Bi₄Ca₁₂N₃P (Im-3m); r2SCAN+rVV10; second-order elastic constant C11 124 GPa; second-order elastic constant C12 20.2 GPa; second-order elastic constant C44 41.9 GPa
BaRuSn₃ (I4mm); DFT (r2SCAN); second-order elastic constant C11 80.2 GPa; second-order elastic constant C12 65.9 GPa; second-order elastic constant C13 50.5 GPa; second-order elastic constant C33 102 GPa; second-order elastic constant C44 22.2 GPa; second-order elastic constant C66 35.1 GPa
Al₂CrCuIr₂Ti₂ (P-4m2); DFT (r2SCAN); second-order elastic constant C11 332 GPa; second-order elastic constant C12 73.4 GPa; second-order elastic constant C13 155 GPa; second-order elastic constant C33 238 GPa; second-order elastic constant C44 131 GPa; second-order elastic constant C66 56.2 GPa
Al₃Cr (C2/m); DFT (r2SCAN); second-order elastic constant C11 175 GPa; second-order elastic constant C12 62.9 GPa; second-order elastic constant C13 46.4 GPa; second-order elastic constant C22 158 GPa; second-order elastic constant C23 58.5 GPa; second-order elastic constant C33 203 GPa
MnSiY (P4/nmm); DFT (r2SCAN); second-order elastic constant C11 165 GPa; second-order elastic constant C12 38.8 GPa; second-order elastic constant C13 51.7 GPa; second-order elastic constant C33 160 GPa; second-order elastic constant C44 68.4 GPa
IO₃ (P-1); r2SCAN+rVV10; second-order elastic constant C24 3.3 GPa; second-order elastic constant C25 -9.4 GPa; second-order elastic constant C26 -24.5 GPa; second-order elastic constant C34 0.3 GPa; second-order elastic constant C35 -14.8 GPa; second-order elastic constant C36 -6.2 GPa
B₄Ir₄Pd (P-1); DFT (r2SCAN); second-order elastic constant C44 85.7 GPa; second-order elastic constant C55 83.5 GPa; second-order elastic constant C66 58.9 GPa; second-order elastic constant C14 9.6 GPa; second-order elastic constant C15 23.9 GPa; second-order elastic constant C16 1.5 GPa
AlHf₄Zn (C2/m); DFT (r2SCAN); second-order elastic constant C11 176 GPa; second-order elastic constant C12 98.0 GPa; second-order elastic constant C13 77.1 GPa; second-order elastic constant C22 179 GPa; second-order elastic constant C23 72.1 GPa; second-order elastic constant C33 205 GPa